- ZrBe2P2 (P63/mmc): DFT (r2SCAN) volume of the conventional unit cell (10 atoms) 141.1 Å³
- intermetallic MgLa3Y2 (P4/mmm): DFT (r2SCAN) (remark: doubtful: it relaxed to a cell whose proportions differ from the given one's by over 8%) conventional cell volume 206.2 Å³, number of atoms in the cell 6